Calculated properties

| Crystal | Space group | experiment | Functional | Result |
|---|---|---|---|---|
| In2MgLa3 | P-3m1 | - | r2SCAN meta-GGA | dimensionless electron–phonon coupling (EPC) strength λ 0.46; Σλ_ν/λ for the three lowest phonon branches (ν = 1–3) 27 %; critical temperature for superconductivity 0.31 K; anisotropic Tc 0.35 K; McMillan Tc 0.38 K; Tc (Allen-Dynes) 0.39 K |
| Au2DySi2 | I4/mmm | - | r2SCAN meta-GGA | dimensionless electron–phonon coupling (EPC) strength λ 0.41; Σλ_ν/λ for the three lowest phonon branches (ν = 1–3) 28 %; superconducting transition temperature neglecting 4f magnetic moments 0.23 K; superconducting transition temperature from an anisotropic calculation without 4f moments 0.26 K; Tc (McMillan, no 4f moments) 0.28 K; Allen–Dynes Tc neglecting 4f magnetic moments 0.29 K |
| B2 MgY | Pm-3m | - | r2SCAN meta-GGA | dimensionless electron–phonon coupling (EPC) strength λ 0.38; Σλ_ν/λ for the three lowest phonon branches (ν = 1–3) 62 %; critical temperature for superconductivity 0.17 K; anisotropic Tc 0.24 K; McMillan Tc 0.21 K; Tc (Allen-Dynes) 0.21 K |
| La3Te2S | P-3m1 | - | PBEsol with spin–orbit coupling | dimensionless electron–phonon coupling (EPC) strength λ 0.37; Σλ_ν/λ for the three lowest phonon branches (ν = 1–3) 29 %; critical temperature for superconductivity 0.11 K; anisotropic Tc 0.14 K; McMillan Tc 0.13 K; Tc (Allen-Dynes) 0.13 K |
| AlPtHo | Pnma | - | r2SCAN meta-GGA | dimensionless electron–phonon coupling (EPC) strength λ 0.37; Σλ_ν/λ for the three lowest phonon branches (ν = 1–3) 28 %; superconducting transition temperature neglecting 4f magnetic moments 0.11 K; superconducting transition temperature from an anisotropic calculation without 4f moments 0.13 K; Tc (McMillan, no 4f moments) 0.13 K; Allen–Dynes Tc neglecting 4f magnetic moments 0.13 K |
| rock-salt ScSb | - | - | r2SCAN meta-GGA | dimensionless electron–phonon coupling (EPC) strength λ 0.10; Σλ_ν/λ for the three lowest phonon branches (ν = 1–3) 32 %; critical temperature for superconductivity 0.00 K; anisotropic Tc 0.00 K; electronic heat capacity coefficient renormalised by electron-phonon coupling 0.74 mJ/(K² mol of formula units); total density of states at EF (spin up + spin down) 0.14 per eV per atom |
| BaZn2Si2 | I4/mmm | - | r2SCAN meta-GGA | dimensionless electron–phonon coupling (EPC) strength λ 0.31; Σλ_ν/λ for the three lowest phonon branches (ν = 1–3) 21 %; critical temperature for superconductivity 0.00 K; anisotropic Tc 0.00 K; electronic heat capacity coefficient renormalised by electron-phonon coupling 2.5 mJ/(K² mol of formula units); total density of states at EF (spin up + spin down) 0.16 per eV per atom |
| Au2Ba | P6/mmm | - | PBEsol with spin–orbit coupling | dimensionless electron–phonon coupling (EPC) strength λ 0.30; Σλ_ν/λ for the three lowest phonon branches (ν = 1–3) 60 %; critical temperature for superconductivity 0.00 K; anisotropic Tc 0.00 K; electronic heat capacity coefficient renormalised by electron-phonon coupling 3.1 mJ/(K² mol of formula units); total density of states at EF (spin up + spin down) 0.34 per eV per atom |
| EuAuGe | Imm2 | - | GGA-PBEsol | minority-spin electron-phonon coupling constant λ 0.27; transport e-ph coupling strength of minority-spin electrons 0.29 |
| TiP-type ZrAs | - | - | r2SCAN meta-GGA | dimensionless electron–phonon coupling (EPC) strength λ 0.25; Σλ_ν/λ for the three lowest phonon branches (ν = 1–3) 17 %; critical temperature for superconductivity 0.00 K; anisotropic Tc 0.00 K; electronic heat capacity coefficient renormalised by electron-phonon coupling 2.1 mJ/(K² mol of formula units); total density of states at EF (spin up + spin down) 0.36 per eV per atom |
| NiNbAs2 | Pnma | - | r2SCAN meta-GGA | dimensionless electron–phonon coupling (EPC) strength λ 0.30; Σλ_ν/λ for the three lowest phonon branches (ν = 1–3) 13 %; critical temperature for superconductivity 0.00 K; anisotropic Tc 0.00 K; electronic heat capacity coefficient renormalised by electron-phonon coupling 4.4 mJ/(K² mol of formula units); total density of states at EF (spin up + spin down) 0.36 per eV per atom |
| Sc3GeS2 | Immm | - | r2SCAN meta-GGA | dimensionless electron–phonon coupling (EPC) strength λ 0.24; Σλ_ν/λ for the three lowest phonon branches (ν = 1–3) 14 %; critical temperature for superconductivity 0.00 K; anisotropic Tc 0.00 K; electronic heat capacity coefficient renormalised by electron-phonon coupling 5.0 mJ/(K² mol of formula units); total density of states at EF (spin up + spin down) 0.29 per eV per atom |
| A15 IrNb3 | - | superconducting temperature 1.9 K (A15) | r2SCAN meta-GGA | dimensionless electron–phonon coupling (EPC) strength λ 0.48; Σλ_ν/λ for the three lowest phonon branches (ν = 1–3) 9 %; critical temperature for superconductivity 1.2 K; anisotropic Tc 1.3 K; McMillan Tc 1.3 K; Tc (Allen-Dynes) 1.3 K |
| bct In | - | electron–phonon coupling constant 0.81 (empirical, from tunnelling, Tc and specific heat), superconducting temperature 3.41 K (at 1 atm) | r2SCAN meta-GGA | dimensionless electron–phonon coupling (EPC) strength λ 1.13; critical temperature for superconductivity 4.2 K; anisotropic Tc 4.3 K; McMillan Tc 4.2 K; Tc (Allen-Dynes) 4.6 K; superconducting gap Δ 0.72 meV |
| Ni4SmSi | Cmmm | - | r2SCAN meta-GGA | dimensionless electron–phonon coupling (EPC) strength λ 0.29; Σλ_ν/λ for the three lowest phonon branches (ν = 1–3) 20 %; superconducting transition temperature neglecting 4f magnetic moments 0.00 K; superconducting transition temperature from an anisotropic calculation without 4f moments 0.00 K; electronic heat capacity coefficient renormalised by electron-phonon coupling 11 mJ/(K² mol of formula units); total density of states at EF (spin up + spin down) 0.62 per eV per atom |
| ZrSi2 | Pnma | - | r2SCAN meta-GGA | dimensionless electron–phonon coupling (EPC) strength λ 0.16; Σλ_ν/λ for the three lowest phonon branches (ν = 1–3) 17 %; critical temperature for superconductivity 0.00 K; anisotropic Tc 0.00 K; electronic heat capacity coefficient renormalised by electron-phonon coupling 1.0 mJ/(K² mol of formula units); total density of states at EF (spin up + spin down) 0.13 per eV per atom |
| Ru6Nb7B8 | P6/m | - | r2SCAN meta-GGA | dimensionless electron–phonon coupling (EPC) strength λ 0.51; Σλ_ν/λ for the three lowest phonon branches (ν = 1–3) 10 %; critical temperature for superconductivity 2.5 K; anisotropic Tc 2.9 K; McMillan Tc 2.9 K; Tc (Allen-Dynes) 2.9 K |
| ErCuSb2 | P4/nmm | - | r2SCAN meta-GGA | dimensionless electron–phonon coupling (EPC) strength λ 0.42; Σλ_ν/λ for the three lowest phonon branches (ν = 1–3) 30 %; superconducting transition temperature neglecting 4f magnetic moments 0.23 K; superconducting transition temperature from an anisotropic calculation without 4f moments 0.35 K; Tc (McMillan, no 4f moments) 0.29 K; Allen–Dynes Tc neglecting 4f magnetic moments 0.29 K |
| Rh5Y8C12 | C2/m | - | GGA-PBEsol | dimensionless electron–phonon coupling (EPC) strength λ 0.48; Σλ_ν/λ for the three lowest phonon branches (ν = 1–3) 43 %; critical temperature for superconductivity 0.62 K; anisotropic Tc 0.78 K; McMillan Tc 0.84 K; Tc (Allen-Dynes) 0.85 K |
| Ti5P3 | Pnma | - | GGA-PBEsol | dimensionless electron–phonon coupling (EPC) strength λ 0.56; Σλ_ν/λ for the three lowest phonon branches (ν = 1–3) 11 %; critical temperature for superconductivity 2.7 K; anisotropic Tc 2.7 K; McMillan Tc 3.0 K; Tc (Allen-Dynes) 3.1 K |
| NaCl-type PaAs | - | - | PBEsol with spin–orbit coupling | dimensionless electron–phonon coupling (EPC) strength λ 0.09; Σλ_ν/λ for the three lowest phonon branches (ν = 1–3) 81 %; critical temperature for superconductivity 0.00 K; anisotropic Tc 0.00 K; electronic heat capacity coefficient renormalised by electron-phonon coupling 7.3 mJ/(K² mol of formula units); total density of states at EF (spin up + spin down) 1.43 per eV per atom |
| Ga10NiPr3 | Pmmm | - | r2SCAN meta-GGA | dimensionless electron–phonon coupling (EPC) strength λ 0.39; Σλ_ν/λ for the three lowest phonon branches (ν = 1–3) 33 %; superconducting transition temperature neglecting 4f magnetic moments 0.15 K; superconducting transition temperature from an anisotropic calculation without 4f moments 0.20 K; Tc (McMillan, no 4f moments) 0.18 K; Allen–Dynes Tc neglecting 4f magnetic moments 0.18 K |
| HfSc4N4 | R-3m | - | PBEsol with spin–orbit coupling | dimensionless electron–phonon coupling (EPC) strength λ 0.34; Σλ_ν/λ for the three lowest phonon branches (ν = 1–3) 9 %; critical temperature for superconductivity 0.16 K; anisotropic Tc 0.18 K; McMillan Tc 0.18 K; Tc (Allen-Dynes) 0.18 K |
| SrMg12 | I4/mmm | - | r2SCAN meta-GGA | dimensionless electron–phonon coupling (EPC) strength λ 0.22; Σλ_ν/λ for the three lowest phonon branches (ν = 1–3) 12 %; critical temperature for superconductivity 0.00 K; anisotropic Tc 0.00 K; electronic heat capacity coefficient renormalised by electron-phonon coupling 14 mJ/(K² mol of formula units); total density of states at EF (spin up + spin down) 0.37 per eV per atom |
| Ni4CaAs3 | P4/mmm | - | r2SCAN meta-GGA | dimensionless electron–phonon coupling (EPC) strength λ 0.56; Σλ_ν/λ for the three lowest phonon branches (ν = 1–3) 40 %; critical temperature for superconductivity 1.5 K; anisotropic Tc 1.7 K; McMillan Tc 1.7 K; Tc (Allen-Dynes) 1.8 K |
| TmPt2Sn | P63/mmc | - | r2SCAN meta-GGA | dimensionless electron–phonon coupling (EPC) strength λ 0.32; Σλ_ν/λ for the three lowest phonon branches (ν = 1–3) 16 %; superconducting transition temperature neglecting 4f magnetic moments 0.00 K; superconducting transition temperature from an anisotropic calculation without 4f moments 0.00 K; electronic heat capacity coefficient renormalised by electron-phonon coupling 5.1 mJ/(K² mol of formula units); total density of states at EF (spin up + spin down) 0.41 per eV per atom |
| Mo2WV2 | R-3m | - | r2SCAN meta-GGA | dimensionless electron–phonon coupling (EPC) strength λ 0.25; Σλ_ν/λ for the three lowest phonon branches (ν = 1–3) 24 %; critical temperature for superconductivity 0.00 K; anisotropic Tc 0.00 K; electronic heat capacity coefficient renormalised by electron-phonon coupling 8.3 mJ/(K² mol of formula units); total density of states at EF (spin up + spin down) 0.56 per eV per atom |
| CuNiCa | Imma | - | r2SCAN meta-GGA | dimensionless electron–phonon coupling (EPC) strength λ 0.17; Σλ_ν/λ for the three lowest phonon branches (ν = 1–3) 34 %; critical temperature for superconductivity 0.00 K; anisotropic Tc 0.00 K; electronic heat capacity coefficient renormalised by electron-phonon coupling 2.7 mJ/(K² mol of formula units); total density of states at EF (spin up + spin down) 0.33 per eV per atom |
| Ir3ZrCa2 | P63/mmc | - | r2SCAN meta-GGA | dimensionless electron–phonon coupling (EPC) strength λ 1.98; Σλ_ν/λ for the three lowest phonon branches (ν = 1–3) 46 %; critical temperature for superconductivity 13 K; anisotropic Tc 15 K; McMillan Tc 12 K; Tc (Allen-Dynes) 14 K |
| ZnPd6Nb | P4/mmm | - | r2SCAN meta-GGA | dimensionless electron–phonon coupling (EPC) strength λ 0.20; Σλ_ν/λ for the three lowest phonon branches (ν = 1–3) 35 %; critical temperature for superconductivity 0.00 K; anisotropic Tc 0.00 K; electronic heat capacity coefficient renormalised by electron-phonon coupling 8.7 mJ/(K² mol of formula units); total density of states at EF (spin up + spin down) 0.39 per eV per atom |
| La2ZrPd9 | P4/mmm | - | r2SCAN meta-GGA | dimensionless electron–phonon coupling (EPC) strength λ 0.13; Σλ_ν/λ for the three lowest phonon branches (ν = 1–3) 14 %; critical temperature for superconductivity 0.00 K; anisotropic Tc 0.00 K; electronic heat capacity coefficient renormalised by electron-phonon coupling 7.7 mJ/(K² mol of formula units); total density of states at EF (spin up + spin down) 0.24 per eV per atom |
| Co4Fe3 | I4/mmm | - | GGA-PBEsol | minority-spin electron-phonon coupling constant λ 0.44; transport e-ph coupling strength of minority-spin electrons 0.50 |